r²SCAN+SOC predicts that the calcium copper bismuth antimonide Ca₂Cu₂BiSb (space group P4̄m2) has a volume of the unit cell (12 atoms) of 283.5 Å³. r²SCAN+U gives RbTl2PuF6 (space group P21/c) a volume of the unit cell of 433.4 Å³ and a number of formula units Z of 2. GGA-PBE predicts that the Y-Sc-Ir compound Y₂ScIr (space group P2₁/c) has a volume of the unit cell of 404.3 Å³, a number of atoms in the cell of 16 and a volume per atom of 25.27 Å³. r²SCAN gives La5Rh3In2 (space group I213) a volume of the unit cell (Z = 4) of 1064 Å³ and a volume per atom of 26.61 Å³. GGA-PBEsol predicts that the Mo-Zn compound MoZn₃ (space group P4/mmm) has a volume of the unit cell (Z = 1) of 56.32 Å³. r²SCAN predicts that the lithium gold nitride Li₁₀AuN₃ (space group P6̄m2) has a volume of the unit cell (14 atoms) of 176.7 Å³. PET-OMat-S (machine-learned potential) gives CoPtNi2Al4 (space group P4mm) a volume of the unit cell (Z = 1) of 100.8 Å³. MACE-MPA-0 (machine-learned potential) gives the scandium aluminum oxide Sc₃AlO (space group Cmmm) a volume of the unit cell (20 atoms) of 342.6 Å³. GFN1-xTB (tight binding) gives AlB5N6 (space group Amm2) (remark: doubtful: it relaxed to a cell whose proportions differ from the given one's by over 8%) a volume of the unit cell (24 atoms) of 262.2 Å³. r²SCAN+D3(BJ) predicts that In2 S3 Se3 Y2 (space group Cm) has a volume of the unit cell (20 atoms) of 540.5 Å³. GGA-PBEsol gives the Al-Cu compound Al₂Cu (space group P3̄m1) a volume of the unit cell of 42.97 Å³, a number of atoms in the cell of 3 and a volume per atom of 14.32 Å³. MACE-MPA-0 (machine-learned potential) gives the Ti-Mo compound TiMo (space group R3̄m) a volume of the unit cell (hexagonal axes) of 96.33 Å³, a number of atoms in the cell of 6 and a volume per atom of 16.06 Å³. r²SCAN+rVV10 predicts that the sodium lithium zinc chloride NaLi₃Zn₂Cl₈ (space group P2₁/m) has a volume of the unit cell of 586.9 Å³ and a number of formula units Z of 2. MACE-MPA-0 (machine-learned potential) predicts that the iron nickel rhodium sulfide FeNiRh₄S₈ (space group F4̄3m) has a volume of the unit cell (Z = 4) of 914.9 Å³ and a volume per atom of 16.34 Å³. r²SCAN gives the ytterbium nickel phosphide YbNi₂P₂ (space group I4/mmm) a volume of the unit cell (Z = 2) of 137.1 Å³. PET-OMat-S (machine-learned potential) predicts that the Nb-Ti compound NbTi (space group Cmmm) has a volume of the unit cell (Z = 2) of 70.74 Å³. r²SCAN predicts that Sr10(AsO4)6(O2) (space group P-3) has a volume of the unit cell (Z = 1) of 636.7 Å³. r²SCAN gives the magnesium nickel iron oxide MgNiFe₄O₈ (space group R3m) a volume of the unit cell (hexagonal axes) of 447.7 Å³ and a number of formula units Z of 3. GGA-PBEsol gives the tin sulfide SnS₂ (space group Fm3̄m) a volume of the unit cell of 260.7 Å³ and a number of formula units Z of 4. GGA-PBE predicts that the zirconium titanium oxide ZrTi₃O₈ (space group P4̄m2) has a volume of the unit cell (12 atoms) of 149.0 Å³. GGA-PBE predicts that WCu (space group P4/nmm) has a volume of the unit cell of 57.58 Å³, a number of atoms in the cell of 4 and a volume per atom of 14.40 Å³. SevenNet-l3i5 (machine-learned potential) predicts that Li6 O8 Sb1 V1 (space group P2) has a volume of the unit cell (Z = 1) of 149.9 Å³ and a volume per atom of 9.368 Å³. GGA-PBEsol gives InGa2P3 (space group Cc) a volume of the unit cell of 521.5 Å³ and a number of formula units Z of 4. r²SCAN gives Hf2Zr2CoRuSi4 (space group Cm) a volume of the unit cell of 323.2 Å³, a number of atoms in the cell of 20 and a volume per atom of 16.16 Å³. SevenNet-l3i5 (machine-learned potential) gives the barium strontium titanium oxide BaSrTi₂O₆ (space group Fm3̄m) a volume of the unit cell of 508.6 Å³ and a number of atoms in the cell of 40. rSCAN predicts that the Ti-Ag compound Ti₂Ag (space group I4/mmm) has a volume of the unit cell of 102.2 Å³, a number of formula units Z of 2 and a volume per atom of 17.04 Å³. SevenNet-0 (machine-learned potential) predicts that B2 TiPd (space group Pm3̄m) has a volume of the unit cell (2 atoms) of 32.19 Å³. rev-vdW-DF2 predicts that the Ta-Nb compound Ta₅Nb (space group Cmmm) has a volume of the unit cell of 215.4 Å³ and a number of formula units Z of 2. GGA-PBE gives TaN (space group P63mc) a volume of the unit cell (4 atoms) of 52.63 Å³ and a volume per atom of 13.16 Å³. HSE predicts that Br1 In1 Sb2 Se4 (space group C2/m) has a volume of the unit cell of 911.4 Å³ and a number of atoms in the cell of 32. MACE-MPA-0 (machine-learned potential) gives the hafnium cobalt iridium silicide Hf₃Co₂Ir₂Si₅ (space group Pmm2) a volume of the unit cell of 197.7 Å³, a number of atoms in the cell of 12 and a volume per atom of 16.47 Å³. r²SCAN predicts that the Hf-Zr-Ta-Mn compound Hf₂ZrTa₃Mn₆ (space group Cmmm) has a volume of the unit cell (Z = 2) of 357.6 Å³.